* monoclinic PdSiSeS2 (C2/m, no. 12), at 600 K: r²SCAN+rVV10 lattice thermal conductivity within one 100 nm grain (a) 0.56 W/(m K), lattice thermal conductivity within one 100 nm grain (b) 12 W/(m K), lattice thermal conductivity within one 100 nm grain (c) 0.57 W/(m K)
* SrPtAl (Pnma): r2SCAN field gradient Vzz (Sr) 3.03 ×10²¹ V/m², field gradient's asymmetry (Sr) 0.56, quadrupole coupling size (Sr) 22.3 MHz, highest NQR line (Sr) 3.62 MHz, field gradient Vzz (Al) 1.48 ×10²¹ V/m², field gradient's asymmetry (Al) 0.63
* trigonal Hf(HPO3)2 (P-3, no. 147): r2SCAN r2SCAN gap without the coupling 5.77 eV
* Tl2AuBr5 (C2/m): r²SCAN+rVV10 band centre from the valence band top (filled shells, Br 4p) -1.82 eV